ScGaAl2N4 (P4mm); PBEsol; frequency of the lowest Γ-point optical mode (negative values denote imaginary frequencies): 149.1 cm-1